formula, space group, theory, volume [Å³/atom]
monoclinic InRuCa3P4, P2_1/m, DFT-r2SCAN, 21.9